DFT results

Formula, Space group, Functional, Result
WTi2V2C5, R3m, GFN1-xTB (tight binding), "unit-cell volume (hexagonal axes, Z = 3) 273.0 Å³"
KAgF4, I4/mcm, HSE06, unit cell volume 416.6 Å³; number of atoms in the cell 24